formula	space group	method	result
C15 LuAl2	-	r2SCAN	unit cell volume 456.7 Å³; number of atoms in the cell 24
Ti5WSb2	P-4m2, No. 115	HSE06	unit cell volume (8 atoms) 136.5 Å³
Ca5S4Se	C2/m	PBEsol	unit cell volume 458.2 Å³; number of atoms in the cell 20
LiLaNdSbO6	P-1, No. 2	r2SCAN	unit cell volume (20 atoms) 254.4 Å³; volume per atom 12.72 Å³
NaNi2As2	I4/mmm	r²SCAN+rVV10	unit cell volume 158.3 Å³; number of atoms in the cell 10; volume per atom 15.83 Å³
GaBAsSb	P3m1, No. 156	PBE	unit cell volume 255.0 Å³; number of atoms in the cell 12
La2ZnZrO6	R-3, No. 148	MACE-MPA-0 (machine-learned potential)	unit cell volume (hexagonal axes, Z = 3) 412.5 Å³
Tl3AsO3	R3m	SevenNet-l3i5 (machine-learned potential)	unit cell volume (hexagonal axes, Z = 3) 474.9 Å³; volume per atom 22.61 Å³
Ba2Pt2H	P-6m2, No. 187	r2SCAN	unit cell volume (5 atoms) 135.2 Å³
La6FeBr10	P41, No. 76	r²SCAN+rVV10	unit cell volume 2044 Å³; number of formula units Z 4
Hf3NiPdPtAlSnSb	Cm, No. 8	r2SCAN	unit cell volume (18 atoms) 357.5 Å³; volume per atom 19.86 Å³
Ni2SnSb3As2	P-1, No. 2	r2SCAN	unit cell volume (16 atoms) 350.9 Å³
type-II clathrate Na3Si17	-	AM05	unit cell volume 3171 Å³; number of formula units Z 8
Ba2AgO3	Immm, No. 71	PBEsol	unit cell volume (Z = 2) 211.8 Å³
HfAlN	P31m, No. 157	PBE	unit cell volume 120.9 Å³; number of formula units Z 3
SnSi3	P3m1, No. 156	PBE	unit cell volume 95.84 Å³; number of formula units Z 1; volume per atom 23.96 Å³
Cu5Ge	C2/m, No. 12	r2SCAN	unit cell volume (Z = 2) 144.6 Å³
HgAlGaSe2	C2/m	LDA	unit cell volume (Z = 4) 503.4 Å³
La3RuAl2O9	P4/mmm, No. 123	PBEsol	unit cell volume (Z = 1) 168.0 Å³
CsAlWSi2N5	P3m1, No. 156	r²SCAN+rVV10	unit cell volume (Z = 4) 828.8 Å³
Au3Ag2Sn	R32, No. 155	r²SCAN+SOC	unit cell volume (hexagonal axes, Z = 3) 326.5 Å³
Li2Ti3Pd2AgIn3	Imm2, No. 44	HSEsol	unit cell volume (Z = 2) 366.3 Å³
NaTa3O7	I-4m2	r²SCAN+rVV10	unit cell volume (22 atoms) 262.5 Å³
SrNi2Sn	R-3m	r2SCAN	unit cell volume (hexagonal axes, 12 atoms) 258.6 Å³; volume per atom 21.55 Å³
Sr5Ga	P4/mmm	PBEsol	unit cell volume 260.0 Å³; number of formula units Z 1; volume per atom 43.33 Å³
SnGeSi4O12	C2, No. 5	PET-OMat-S (machine-learned potential)	unit cell volume (36 atoms) 512.1 Å³
YNiB2	Amm2, No. 38	CHGNet 0.3.0 (machine-learned potential)	unit cell volume 109.3 Å³; number of atoms in the cell 8; volume per atom 13.66 Å³
SrCaMg4Al2Sn2	Amm2, No. 38	PET-MAD-S 1.6 (machine-learned potential)	unit cell volume 520.8 Å³; number of formula units Z 2
Ga2AlInAsBi3	Cm, No. 8	LDA	unit cell volume 477.0 Å³; number of atoms in the cell 16; volume per atom 29.81 Å³
HfMoN2	P-6m2, No. 187	LDA	unit cell volume 41.35 Å³; number of atoms in the cell 4; volume per atom 10.34 Å³
V4MgC2Sb	P-6m2, No. 187	SevenNet-0 (machine-learned potential)	unit cell volume 108.0 Å³; number of formula units Z 1
WOs3	P63/mmc, No. 194	r2SCAN	unit cell volume (8 atoms) 115.6 Å³